Sc₄CoRh₃ (No. 47); r2SCAN + SOC; local orbital moment on Co for spin quantisation along the a axis: 0.044 Bohr magnetons; μ_orb of Co (spins ∥ c): 0.041 Bohr magnetons
C₆H₄CuN₆O₄ (No. 12); r2SCAN+rVV10; band-gap shift per unit pressure: 6.3 meV/GPa; theoretical hydrostatic deformation potential of the gap (dE_g/dlnV): -0.11 eV; theoretical direct-gap volume deformation potential aV: -0.13 eV; d(log moment)/d(log volume): -0.11; bulk modulus (K): 17.8 GPa
KSn₃As₃ (No. 62); r2SCAN+rVV10; incompressibility: 23 GPa
SrSeO₄ (No. 64); r2SCAN; conduction-band effective mass along a: 0.54 m0; me*[001]: 0.55 m0; electron effective mass along [010]: 0.63 m0
Ta4NbMo2C7 (Cm), neutral C vacancy (next to 1 Mo, 2 Nb and 3 Ta), 42-atom cell, from the pure elements; HSE06 (remark: doubtful: it includes the strain energy of another functional's geometry); E_form: 0.03 eV
MoRu₂Zn (No. 123), ruthenium-99 Mössbauer spectra; r2SCAN; Ru Mössbauer isomer shift with respect to ruthenium metal: -0.21 mm/s; Ru quadrupole coupling constant: -0.28 mm/s; Vzz(Ru): -3.68 ×10²¹ V/m²; quadrupole asymmetry parameter for ruthenium: 0.00
Hf₂WZn (No. 123); r2SCAN; DOS at the Fermi level: 0.73 per eV per atom
Zn₄TeSe₃ (No. 215), tellurium antisite on the zinc site (Te_Zn); r2SCAN+rVV10 with HSE06 band edges; (+2/+1) CTL above the VBM: 0.39 eV; (+2/+1) CTL below the CBM: 1.74 eV; (+1/0) CTL above the VBM: 0.73 eV; (+1/0) CTL below the CBM: 1.39 eV; (0/−1) CTL above the VBM: 1.61 eV; (0/−1) CTL below the CBM: 0.51 eV
Cu₆InGe (No. 187); r2SCAN+rVV10; average volume per atom: 13.0 Å³/atom
Sc₃Co₇B₂ (No. 194); r2SCAN; incompressibility: 164 GPa
TaTe₄ (No. 124), -0.8% uniaxial strain along [001]; optB88-vdW (remark: without LO-TO splitting); highest optical phonon frequency at Γ: 172 1/cm
CaMg₃Ni₂ (No. 191); r2SCAN; average Ca Bader charge: 1.34 e; average Mg Bader charge: 1.28 e; average Ni Bader charge: -2.59 e
TiAu₂ (No. 139); HISS; theoretical band-gap energy: 0.00 eV
Ba3AgSi2O8 (C2/m); r2SCAN; E_f: -2.75 eV atom⁻¹
bixbyite In₂O₃, carbon-tin pair (C_O–Sn_In); r2SCAN (remark: C_O–Sn_In(+7) has rearranged away from the named sites; C_O–Sn_In(+7) may not be converged; C_O(+6) may not be converged); pair binding energy for C_O⁺⁶ + Sn_In⁺¹ → (C_O–Sn_In)⁺⁷ (positive if bound): -2.39 eV
LiCl₂ (No. 2), neutral chlorine-site vacancy (V_Cl) (1-fold site), 24-atom cell; r2SCAN; total spin moment per cell: 1 Bohr magnetons; maximum local spin moment: 0.302 Bohr magnetons
Nb₂TiSe₆ (No. 12), two-dimensional structure, 1 layer; r2SCAN+D3(BJ); density of states N(E) averaged over approximately EF ± 0.2 eV: 0.586 states/eV per atom
Nb₁₂WO₃₃ (No. 5), free holes; HSE06 + SOC (remark: The holes are so heavy that they may hop rather than move in bands, which the calculation assumes); peak τ-scaled power factor σS²/τ at 300 K: 4.3 ×10¹⁰ W/(m K² s); peak τ-scaled power factor σS²/τ at 600 K: 8.2 ×10¹⁰ W/(m K² s); peak τ-scaled power factor σS²/τ at 900 K: 11 ×10¹⁰ W/(m K² s)
Ag₂HgSnSe₂S₂(001) surface (No. 42), half a layer of Ag termination above 2 S and, on the other side, half a layer of Ag termination above 2 Se; r2SCAN+rVV10; average surface energy: 0.36 J m⁻²; average of the principal surface stresses (mean of both faces, tension positive): 0.1 N/m
Ba₂In₃Ga₄Ge (No. 115); r2SCAN; imaginary part of the dielectric constant due to interband transitions at 3 eV: 16; imaginary part of the dielectric constant due to interband transitions at 5 eV: 4.8
rutile SnO₂, nitrogen-tantalum pair (N_O–Ta_Sn); r2SCAN; (+1/0) CTL above the VBM: 0.70 eV
BaPdGe₃ (No. 42); BLYP; density of states N(E) averaged over approximately EF ± 0.4 eV: 0.402 states/eV per atom
ferroelectric orthorhombic HfO₂, fluorine incorporated on the oxygen sublattice (F_O); HSE06 (remark: shallow levels aren't counted); max. stable charge state: 1 e; lowest stable q: -1 e
Be₄CdTe₅ (No. 119), +1.6% uniaxial strain along [001]; GFN1-xTB (tight binding); lowest optical phonon frequency at Γ (imaginary shown as negative): 47.38 1/cm
Li₈Si (No. 139); r2SCAN (remark: doubtful: the k-mesh, or the interpolation on it, may be too coarse); density of states N(E) averaged over approximately EF ± 0.2 eV: 0.283 states/eV per atom
CeHf₇O₁₆ (No. 1); r2SCAN; ⟨V_Bader⟩(Ce): 14.5 Å3; ⟨V_Bader⟩(Hf): 9.9 Å3; ⟨V_Bader⟩(O): 12.0 Å3
YMgPt2Ga4 (Amm2); r2SCAN; width of the hyperbolic region: 0.00 eV; ⟨ε2^inter⟩ (800–2500 nm): 35
Ti₆ON₅ (No. 12); r2SCAN; E_f: -2.09 eV atom⁻¹
Sc₄Ni₂PdCu (No. 166); r2SCAN; ⟨ε2^inter⟩ (800–2500 nm): 16
Hf₂GeN (No. 194); SevenNet-l3i5 (machine-learned potential); C44: 79.62 GPa; isotropic Poisson ratio (VRH): 0.336; polycrystalline P-wave velocity: 4.689 km s⁻¹; transverse elastic wave velocity in the polycrystal: 2.332 km s⁻¹; elastic Debye temperature θD: 314.8 K
MgS (No. 59); r2SCAN; E_f: -1.57 eV atom⁻¹ [lab value: MgS (Fm-3m): formation enthalpy = -346 kJ/mol (298.15 K)]
CuFeI₄ (No. 82); HSE06; theoretical smallest direct gap: 1.87 eV; theoretical SOC-corrected band gap: 1.59 eV